DFT results

## GaCuPdMg (space group F-43m)
DFT-LDA results
volume of the conventional unit cell (Z = 4): 220.7 Å³
volume per atom: 13.79 Å³

## Ni4La2P3 (space group I-4m2)
HISS+SOC results
volume of the conventional unit cell: 289.8 Å³
number of formula units Z: 2

## NaAlO2 (space group Pna21)
PET-OMat-S (machine-learned potential) results
volume of the conventional unit cell (16 atoms): 203.7 Å³

## AlInF4 (space group Ama2)
DFT (PBE) results
volume of the conventional unit cell: 656.4 Å³
number of formula units Z: 4

## Al5In2Sb7 (space group R3m)
r2SCAN meta-GGA results
volume of the conventional unit cell (hexagonal axes, 42 atoms): 1304 Å³

## Cu2MgP4 (space group Fddd)
r2SCAN meta-GGA results
volume of the conventional unit cell (Z = 8): 927.9 Å³

## MgLi2O2 (space group Fdd2)
r²SCANh results
volume of the conventional unit cell: 391.6 Å³
number of formula units Z: 8

## NpAsTe (space group P4/nmm)
DFT (PBEsol) results
volume of the conventional unit cell (Z = 2): 142.4 Å³

## CeNaTe2 (space group R-3m)
r²SCAN+rVV10 results
volume of the conventional unit cell (hexagonal axes, 12 atoms): 402.4 Å³

## ScPt4 (space group Imma)
r2SCAN meta-GGA results
volume of the conventional unit cell: 320.0 Å³
number of atoms in the cell: 20
volume per atom: 16.00 Å³

## NbTaAgLiTe6 (space group Cm)
PET-OMat-S (machine-learned potential) results
volume of the conventional unit cell: 526.7 Å³
number of atoms in the cell: 20

## Na2KRbSeS (space group Imm2)
rev-vdW-DF2 results
volume of the conventional unit cell: 676.7 Å³
number of formula units Z: 4

## InAlSc2O6 (space group R3)
MACE-MPA-0 (machine-learned potential) results
volume of the conventional unit cell (hexagonal axes): 340.8 Å³
number of formula units Z: 3
volume per atom: 11.36 Å³

## SrNdGaO4 (space group I4mm)
r2SCAN meta-GGA results
volume of the conventional unit cell: 181.9 Å³
number of formula units Z: 2

## FeTlLiBr4 (space group I-4)
r²SCAN+U+rVV10 results
volume of the conventional unit cell: 429.5 Å³
number of formula units Z: 2

## Zn2InMg (space group Cmmm)
BEEF-vdW results
remark: doubtful: it relaxed to a cell whose proportions differ from the given one's by over 8%
volume of the conventional unit cell: 163.1 Å³
number of atoms in the cell: 8

## CuAsS (space group Pbcn)
DFT (PBEsol) results
volume of the conventional unit cell (Z = 24): 1356 Å³
volume per atom: 18.84 Å³

## CaCs4I6 (space group R-3c)
r²SCAN+rVV10 results
volume of the conventional unit cell (hexagonal axes, Z = 6): 3273 Å³

## CSi7 (space group Pmm2)
r2SCAN meta-GGA results
volume of the conventional unit cell: 138.2 Å³
number of atoms in the cell: 8

## MgRbCsI4 (space group Cmmm)
DFT (PBEsol) results
volume of the conventional unit cell (Z = 4): 1221 Å³
volume per atom: 43.62 Å³

## Fe2O4H (space group P-1)
r²SCAN+rVV10 results
volume of the conventional unit cell: 129.9 Å³
number of atoms in the cell: 14
volume per atom: 9.280 Å³

## 2H-NbLiSe2 (space group P63/mmc)
r2SCAN meta-GGA results
volume of the conventional unit cell (8 atoms): 146.6 Å³
volume per atom: 18.33 Å³

## MoZrTe4 (space group Cm)
r²SCAN+rVV10 results
volume of the conventional unit cell (12 atoms): 332.1 Å³

## B2 ruthenium aluminide (space group Pm-3m)
PET-OMAD-S (machine-learned potential) results
volume of the conventional unit cell: 26.31 Å³
number of formula units Z: 1
volume per atom: 13.15 Å³